Computed values

When SiPN3 [P21] is calculated with DFT-r2SCAN, the phonon free energy at 50 K is 118 meV/atom, the phonon free energy at 100 K is 117 meV/atom, the phonon free energy at 200 K is 114 meV/atom, the phonon free energy at 298 K is 107 meV/atom, the phonon free energy at 600 K is 58 meV/atom and the phonon free energy at 1000 K is -55 meV/atom.

We ran DFT-PBEsol on Au2LaCa [Fm-3m] and found that its electronic DOS in a window of about ±0.2 eV centered on the Fermi energy is 0.685 states/eV per atom, its mean carrier speed at the Fermi energy is 5.511 10⁵ m/s, its directionally averaged bare plasma frequency is 5.143 eV and its direction-averaged ρλ is 11.24 10⁻¹⁶ Ω m².